Simulation summary

r2SCAN+D3(BJ) run on Ca3NbVO8 (calcium niobium vanadium oxide) (Cm, no. 8) finished: unit cell volume = 355.3 Å³, number of atoms in the cell = 26, volume per atom = 13.67 Å³
PET-OMat-S (machine-learned potential) run on AgSbS3 (C2/m, no. 12) finished: conventional cell volume = 493.3 Å³, number of atoms in the cell = 20
PET-OMat-S (machine-learned potential) run on rock-salt ScBi (Fm-3m) finished: volume of the conventional unit cell (8 atoms) = 220.4 Å³
PBEsol run on Ni2FeCo intermetallic (I-4m2, no. 119) finished: conventional cell volume (8 atoms) = 84.58 Å³
r2SCAN run on tetragonal BaCN2 finished: unit cell volume (Z = 4) = 261.3 Å³
r2SCAN+rVV10 run on WZ AlAs finished: cell volume V = 90.92 Å³, number of formula units Z = 2, volume per atom = 22.73 Å³
LDA run on InAlS2 (indium aluminum sulfide) (C2/c, no. 15) finished: unit-cell volume = 352.0 Å³, number of formula units Z = 4, volume per atom = 22.00 Å³
BLYP run on PdAuSn2 (P-3m1) finished: unit cell volume (4 atoms) = 95.94 Å³, volume per atom = 23.99 Å³
LDA run on cadmoselite (CdSe) finished: conventional cell volume = 108.9 Å³, number of formula units Z = 2
TPSS run on Sn5S4Se (Immm, no. 71) finished: cell volume = 503.0 Å³, number of atoms in the cell = 20, volume per atom = 25.15 Å³
LDA run on half-Heusler ScNiSb (F-43m) finished: cell volume (12 atoms) = 214.0 Å³
PET-OMat-S (machine-learned potential) run on MnIn2AlZn2S8 (C2/m, no. 12) finished: volume of the unit cell (Z = 2) = 567.0 Å³
LDA run on GeCoSi (F-43m) finished: conventional cell volume = 158.8 Å³, number of formula units Z = 4
r2SCAN run on HfWSn intermetallic (I4/mmm, no. 139) finished: unit-cell volume = 242.1 Å³, number of atoms in the cell = 12
r2SCAN+rVV10 run on Mo3SSe5 (P3m1) finished: cell volume V (9 atoms) = 181.2 Å³
PET-OMat-S+D3(BJ) (machine-learned potential) run on MgZnO2 (magnesium zinc oxide) (R3m, no. 160) finished: cell volume V (hexagonal axes) = 144.2 Å³, number of formula units Z = 3